Simulation summary

Compound & Space group & System & Functional & Result \\
\hline
NaCuMgSe2 & P2/c & - & r²SCAN & ΔE_f -1.0 eV per atom \\
Cd4TeSe2S & I-42m & Cd vacancy, in the growth that favours it most & r²SCAN+rVV10 with HSE06 band edges & formation energy at the VBM for charge state -2 3.64 eV \\